Computed values

We ran DFT (r2SCAN) on monoclinic La4Ni2Zn3 (P2/m) and found that its mean atoms-in-molecules (AIM) charge on La is 1.15 e, its mean atoms-in-molecules (AIM) charge on Ni is -0.98 e and its mean atoms-in-molecules (AIM) charge on Zn is -0.88 e.
We ran DFT (r2SCAN) on rhombohedral ZrTi2Ni9 (R-3m) and found that its mean atoms-in-molecules (AIM) charge on Zr is 1.56 e, its mean atoms-in-molecules (AIM) charge on Ti is 1.48 e and its mean atoms-in-molecules (AIM) charge on Ni is -0.50 e.
When monoclinic C4H11NO4 (P21) is calculated with r2SCAN+rVV10, the mean atoms-in-molecules (AIM) charge on C is 0.65 e, the mean atoms-in-molecules (AIM) charge on H is 0.33 e, the mean atoms-in-molecules (AIM) charge on O is -1.26 e and the mean atoms-in-molecules (AIM) charge on N is -1.16 e.
We ran DFT (r2SCAN) on Ca2LaIn9 (P4/mmm) and found that its mean atoms-in-molecules (AIM) charge on Ca is 1.29 e, its mean atoms-in-molecules (AIM) charge on La is 1.23 e and its mean atoms-in-molecules (AIM) charge on In is -0.42 e.
We ran r2SCAN+rVV10 on monoclinic SbTeI (C2/m) and found that its mean atoms-in-molecules (AIM) charge on Sb is 0.72 e, its mean atoms-in-molecules (AIM) charge on Te is -0.27 e and its mean atoms-in-molecules (AIM) charge on I is -0.45 e.
When Ca5PdAg2 (Pbam) is calculated with DFT (r2SCAN), the mean atoms-in-molecules (AIM) charge on Ca is 1.28 e, the mean atoms-in-molecules (AIM) charge on Pd is -2.45 e and the mean atoms-in-molecules (AIM) charge on Ag is -1.96 e.
We ran DFT (r2SCAN) on monoclinic Ca4Pt4Si3 (C2/c) and found that its mean atoms-in-molecules (AIM) charge on Ca is 1.39 e, its mean atoms-in-molecules (AIM) charge on Pt is -1.66 e and its mean atoms-in-molecules (AIM) charge on Si is 0.36 e.
We ran DFT (r2SCAN) on cubic MnCoNiIn (F-43m) and found that its mean atoms-in-molecules (AIM) charge on Mn is 0.55 e, its mean atoms-in-molecules (AIM) charge on Co is -0.30 e, its mean atoms-in-molecules (AIM) charge on Ni is -0.52 e and its mean atoms-in-molecules (AIM) charge on In is 0.27 e.
When monoclinic CeRuSn (C2/m) is calculated with DFT (r2SCAN), the mean atoms-in-molecules (AIM) charge on Ce is 1.21 e, the mean atoms-in-molecules (AIM) charge on Ru is -0.94 e and the mean atoms-in-molecules (AIM) charge on Sn is -0.27 e.
When rhombohedral ZnAl10O16 (R3m) is calculated with DFT (r2SCAN), the mean atoms-in-molecules (AIM) charge on Zn is 1.33 e, the mean atoms-in-molecules (AIM) charge on Al is 2.58 e and the mean atoms-in-molecules (AIM) charge on O is -1.70 e.
We ran r2SCAN+U on CaCuO2 (P4/mmm) and found that its mean atoms-in-molecules (AIM) charge on Ca is 1.58 e, its mean atoms-in-molecules (AIM) charge on Cu is 1.02 e and its mean atoms-in-molecules (AIM) charge on O is -1.30 e.
We ran DFT (r2SCAN) on Y2In2Ga (C2/m) and found that its mean atoms-in-molecules (AIM) charge on Y is 1.53 e, its mean atoms-in-molecules (AIM) charge on In is -1.04 e and its mean atoms-in-molecules (AIM) charge on Ga is -0.97 e.
We ran DFT (r2SCAN) on tetragonal PtAu6Zn (I4/mmm) and found that its mean atoms-in-molecules (AIM) charge on Pt is -0.33 e, its mean atoms-in-molecules (AIM) charge on Au is -0.08 e and its mean atoms-in-molecules (AIM) charge on Zn is 0.79 e.
We ran DFT (r2SCAN) on rhombohedral MnRh3Zn3 (R-3m) and found that its mean atoms-in-molecules (AIM) charge on Mn is 0.84 e, its mean atoms-in-molecules (AIM) charge on Rh is -0.67 e and its mean atoms-in-molecules (AIM) charge on Zn is 0.39 e.
When hexagonal Y2Sc6Zr (P6/mmm) is calculated with DFT (r2SCAN), the mean atoms-in-molecules (AIM) charge on Y is 0.52 e, the mean atoms-in-molecules (AIM) charge on Sc is 0.17 e and the mean atoms-in-molecules (AIM) charge on Zr is -2.05 e.
We ran r2SCAN+rVV10 on monoclinic C5H4ClNO3S (P21/c) and found that its mean atoms-in-molecules (AIM) charge on C is 0.23 e, its mean atoms-in-molecules (AIM) charge on H is 0.27 e, its mean atoms-in-molecules (AIM) charge on O is -1.40 e, its mean atoms-in-molecules (AIM) charge on N is -1.36 e, its mean atoms-in-molecules (AIM) charge on S is 3.50 e and its mean atoms-in-molecules (AIM) charge on Cl is -0.15 e.
We ran DFT (r2SCAN) on PdF3 (P321) and found that its mean atoms-in-molecules (AIM) charge on Pd is 1.67 e and its mean atoms-in-molecules (AIM) charge on F is -0.56 e.
We ran DFT (r2SCAN) on monoclinic Y6C3Te2 (C2/m) and found that its mean atoms-in-molecules (AIM) charge on Y is 1.69 e, its mean atoms-in-molecules (AIM) charge on C is -2.40 e and its mean atoms-in-molecules (AIM) charge on Te is -1.46 e.
We ran r2SCAN+rVV10 on monoclinic PtN2S2 (C2/m) and found that its mean atoms-in-molecules (AIM) charge on Pt is 0.54 e, its mean atoms-in-molecules (AIM) charge on N is -0.01 e and its mean atoms-in-molecules (AIM) charge on S is -0.26 e.
When triclinic Li2PbCeBr8 (P-1) is calculated with r2SCAN+rVV10, the mean atoms-in-molecules (AIM) charge on Li is 0.90 e, the mean atoms-in-molecules (AIM) charge on Pb is 1.22 e, the mean atoms-in-molecules (AIM) charge on Ce is 2.05 e and the mean atoms-in-molecules (AIM) charge on Br is -0.63 e.
We ran DFT (r2SCAN) on tetragonal LaCoP (I41md) and found that its mean atoms-in-molecules (AIM) charge on La is 1.51 e, its mean atoms-in-molecules (AIM) charge on Co is -0.20 e and its mean atoms-in-molecules (AIM) charge on P is -1.32 e.
When Sc2Ir2Ga (Immm) is calculated with DFT (r2SCAN), the mean atoms-in-molecules (AIM) charge on Sc is 1.64 e, the mean atoms-in-molecules (AIM) charge on Ir is -1.76 e and the mean atoms-in-molecules (AIM) charge on Ga is 0.23 e.
We ran DFT (r2SCAN) on Y2FePt4Si3 (P-4m2) and found that its mean atoms-in-molecules (AIM) charge on Y is 1.83 e, its mean atoms-in-molecules (AIM) charge on Fe is 0.58 e, its mean atoms-in-molecules (AIM) charge on Pt is -1.72 e and its mean atoms-in-molecules (AIM) charge on Si is 0.88 e.
We ran r2SCAN+rVV10 on CsMnBi (P4/nmm) and found that its mean atoms-in-molecules (AIM) charge on Cs is 0.66 e, its mean atoms-in-molecules (AIM) charge on Mn is 0.65 e and its mean atoms-in-molecules (AIM) charge on Bi is -1.31 e.
When tetragonal Ru2CrGa (P4/mmm) is calculated with DFT (r2SCAN), the mean atoms-in-molecules (AIM) charge on Ru is -0.69 e, the mean atoms-in-molecules (AIM) charge on Cr is 0.91 e and the mean atoms-in-molecules (AIM) charge on Ga is 0.48 e.
When Cu7In3 (P-1) is calculated with DFT (r2SCAN), the mean atoms-in-molecules (AIM) charge on Cu is -0.15 e and the mean atoms-in-molecules (AIM) charge on In is 0.35 e.
We ran r2SCAN+rVV10 on Ba3MnS5 (I4/mcm) and found that its mean atoms-in-molecules (AIM) charge on Ba is 1.49 e, its mean atoms-in-molecules (AIM) charge on Mn is 1.22 e and its mean atoms-in-molecules (AIM) charge on S is -1.13 e.
When triclinic C14H16O3S (P-1) is calculated with r2SCAN+rVV10, the mean atoms-in-molecules (AIM) charge on C is 0.17 e, the mean atoms-in-molecules (AIM) charge on H is 0.08 e, the mean atoms-in-molecules (AIM) charge on O is -1.21 e and the mean atoms-in-molecules (AIM) charge on S is 0.08 e.
We ran DFT (r2SCAN) on triclinic BaN4 (P-1) and found that its mean atoms-in-molecules (AIM) charge on Ba is 1.49 e and its mean atoms-in-molecules (AIM) charge on N is -0.37 e.
When monoclinic MnFe7(PO4)8 (Pm) is calculated with r2SCAN+U, the mean atoms-in-molecules (AIM) charge on Mn is 1.94 e, the mean atoms-in-molecules (AIM) charge on Fe is 2.03 e, the mean atoms-in-molecules (AIM) charge on P is 3.88 e and the mean atoms-in-molecules (AIM) charge on O is -1.47 e.
We ran r2SCAN+rVV10 on PbWO4I (C2/m) and found that its mean atoms-in-molecules (AIM) charge on Pb is 1.53 e, its mean atoms-in-molecules (AIM) charge on W is 2.93 e, its mean atoms-in-molecules (AIM) charge on O is -1.12 e and its mean atoms-in-molecules (AIM) charge on I is 0.03 e.
When cubic Tl2MnCl6 (Fm-3m) is calculated with r2SCAN+U+rVV10, the mean atoms-in-molecules (AIM) charge on Tl is 0.80 e, the mean atoms-in-molecules (AIM) charge on Mn is 1.66 e and the mean atoms-in-molecules (AIM) charge on Cl is -0.54 e.